Calculated properties

Calculations on NiOZr₃ [Cmcm, orthorhombic] (at T = 600 K) with r²SCAN yield an upper cut-off frequency enclosing 50% of the integrated spectral thermal conductivity κ(ω) for 100 nm grains of 81 cm-1 and an upper cut-off frequency enclosing 90% of the integrated spectral thermal conductivity κ(ω) for 100 nm grains of 155 cm-1.
Calculations on the (100) surface of Ga2Se2S [Cc] with r²SCAN+rVV10 (remark: may be polar) yield a surface formation energy of 0.65 J/m².
Calculations on face-centered cubic Pd(110) grown on cubic BP(110) with r²SCAN+rVV10 (remark: this method failed a lab check: work of separation) yield an ideal work of separation (W_sep) of 3.00 J/m².
Calculations on Ir₂MnZn₅ [I4/mmm, tetragonal] with vdW-DF-C09 yield a net magnetic moment μ of 0.45 μB per atom.
Calculations on B₃Mn₂(010) [Cmcm, orthorhombic] (Mn-terminated, with B beneath) with r²SCAN yield a scalar surface stress ½ Tr f (positive if tensile) of 1.6 N/m.
Calculations on a marcasite-type NiSb₂(110) contact on orthorhombic Ag₂BaSnSe₄(100) with r²SCAN+rVV10 with HSE06 band edges (remark: this method failed a lab check: a barrier's change between two metals on one substrate) yield an Ec − EF at the interface of 0.74 eV and an EF − Ev at the interface of 0.14 eV.
With r²SCAN with spin–orbit coupling, we obtain for AuF₅Pb [C2/c, monoclinic] a valence-band spin-splitting energy of 0.00 meV, a valence-band linear Rashba/Dresselhaus spin-splitting coefficient of 0.00 eV Å, a spin splitting ΔCB of 0.00 meV and a coefficient α of the linear-in-k spin splitting in the conduction band of 0.00 eV Å.
With r²SCAN, we obtain for tetragonal Na3PS4 [P-421c] a mean phonon frequency ⟨ω⟩ for Na atoms of 138 cm-1, a mean phonon frequency ⟨ω⟩ for P atoms of 408 cm-1 and a mean phonon frequency ⟨ω⟩ for S atoms of 229 cm-1.
Calculations on Be₃Hg₂S₃Te₂ [R3m, rhombohedral] with PBEsol (remark: without LO-TO splitting) yield a maximum zone-center phonon frequency (no LO-TO splitting) of 609 cm-1.
With r²SCAN+rVV10, we obtain for Cl₄Nb [C2/m, monoclinic] a distance between the nearest niobium and chlorine atoms of 2.31 angstrom.
Calculations on CaRh₂Si₂ [I4/mmm, tetragonal] with r²SCAN yield an elastic stiffness C11 of 251 GPa, an elastic stiffness C12 of 108 GPa, an elastic stiffness C13 of 72.4 GPa, an elastic stiffness C33 of 194 GPa, an elastic stiffness C44 of 78.2 GPa and an elastic stiffness C66 of 124 GPa.
With r²SCAN with HSE06 band edges, we obtain for a titanium-on-niobium substitution in AsNbO₅ [P4/n, tetragonal] (remark: further charges may be stable) a number of unpaired electrons per defect of charge +2 of 1, a number of unpaired electrons per defect of charge 0 of 1 and a number of unpaired electrons per defect of charge -1 of 0.00.
With r²SCAN, we obtain for AuCsF₃ [C2/m, monoclinic] an energy separation ΔE to the next valence band of 0.40 eV.
Calculations on N₃PZn₂ [Cmce, orthorhombic] with PBEsol (remark: doubtful) yield a CBM effective mass of 0.58 m0.
With revM11, we obtain for Al₃As₂N [I4̄m2, tetragonal] (biaxial ε∥ = +3%, (001) plane) a calculated Eg (direct) of 6.074 eV.
With r²SCAN with HSE06 band edges, we obtain for Tb on Li's site in Li5ReO6 [C2/m] (site 4g at 0 0.32 0, in the growth that favours it most) (remark: further charges may be stable) a formation energy (charge +2, Fermi level at VBM) of -4.95 eV and a formation energy (charge +1, Fermi level at VBM) of -2.46 eV.
Calculations on Ag₂CuIn₃La₃ [P6̄2m, hexagonal] with r²SCAN yield a CIE L* of 80, a CIELAB a* (+ red, − green) of -1, a CIELAB yellow-blue coordinate b* of 6 and a C*ab of 6.
With r²SCAN, we obtain for Al₄Ba₆O₁₅Sc₂ [P2/c, monoclinic] an E_f of -3.32 eV atom⁻¹.
Calculations on La2Pt4AgSi3 [P-4m2] with r²SCAN yield a lanthanum 5d density of states at the Fermi energy per eV per lanthanum atom of 0.49, a lanthanum 4f density of states at the Fermi energy per eV per lanthanum atom of 0.062, a platinum 5d density of states at the Fermi energy per eV per platinum atom of 0.27, a silver 4d density of states at the Fermi energy per eV per silver atom of 0.058 and a silicon 3p density of states at the Fermi energy per eV per silicon atom of 0.37.
Calculations on BiGaTe3 [P21/m] with r²SCAN+rVV10 shifted to the HSE06 gap yield a calculated onset energy in excess of the band gap Eg of 0.69 eV, a direct absorption edge (α = 10 μm⁻¹) of 1.74 eV, a linear absorption coefficient (direct transitions, 589 nm) of 25 per μm and an ideal solar conversion efficiency of a 0.5 micron thick PV cell without phonon-assisted absorption of 8.6 %.
With EAM (force field), we obtain for CoFe₂ [P3̄m1, trigonal] a lowest ω_opt(Γ) (< 0 if imaginary) of 144.8 cm-1.
With r²SCAN+rVV10, we obtain for C5H5ClCuN3O2 [P21/c] an electron effective mass along b of 2.1 m0, an electron effective mass me* at 17° to [101̄] of 8.4 m0 and an electron eff. mass (32° off the (100) normal) of 25 m0.
With PBEsol, we obtain for Al₅SiY₃(213̄1) [P6̄2m, hexagonal] a surface formation energy of 1.32 J/m².
Calculations on Ce₂I₂S [R3̄m, rhombohedral] with HSE06 yield a calculated E_gap of 0.00 eV.
Calculations on CdF₆Pb [P3̄1c, trigonal] with r²SCAN yield a r2SCAN-calculated gap in the absence of spin-orbit effects of 3.07 eV.
With r²SCAN and r²SCAN+rVV10, we obtain for CsGeS₄Sm [P2₁2₁2₁, orthorhombic] (remark: signs depend on the cell's orientation) a lattice-mediated part of the Pockels coefficient r52 of -0.59 pm/V, a lattice-mediated part of the Pockels coefficient r41 of -0.14 pm/V and a lattice-mediated part of the Pockels coefficient r63 of -0.15 pm/V.
Calculations on LaYS3 [Pnma] (at 300 K) with r²SCAN yield a lattice thermal conductivity (kL) of 2.6 W m⁻¹ K⁻¹, a κ_lat without phonon-isotope scattering of 2.6 W m⁻¹ K⁻¹, a lattice thermal conductivity including grain-boundary scattering (100 nm grains) of 1.9 W m⁻¹ K⁻¹, a lattice thermal diffusivity αL of 1.6 mm²/s, a ρc_v of 1.64 MJ/(m³ K) and an anharmonic phonon linewidth as a percentage of phonon frequency (weighted by heat capacity) of 2.2.
Calculations on alpha-CaN₂Si (at T = 600 K) with r²SCAN yield a median MFP of heat-carrying phonons of 6.3 nm, a median heat-carrier speed of 3.6 km s⁻¹ and a median phonon lifetime (heat-carrying modes) of 1.5 ps.
With PBEsol, we obtain for B₂Cu₂STe₃ [C2, monoclinic] an aggregate shear-wave velocity VS of 2.764 km s⁻¹ and a Debye temperature from elastic constants of 343.2 K.
Calculations on tetragonal CuAlSe₂(110) with a cubic AlAs(110) overlayer, lattice match 3 with r²SCAN+rVV10 with HSE06 band edges (remark: this method missed its lab check) yield a VBM of AlAs relative to CuAlSe₂ of 0.30 eV and a CBM of AlAs relative to CuAlSe₂ of -0.03 eV.
Calculations on HKO₂Si [Cmcm, orthorhombic] with r²SCAN yield a lowest ω_opt(Γ) (< 0 if imaginary) of 16.59 cm-1, a ⟨ε∞⟩ of 1.927 and a n∞ (orientational average) of 1.388.
With r²SCAN, we obtain for LaOPZn [R3̄m, rhombohedral] a first-order pressure coefficient of the electronic gap of 23.7 meV/GPa, a calculated bandgap volume deformation potential αV of -2.34 eV, a calculated dE_g^dir/d ln V of -2.34 eV and a K of 98.6 GPa.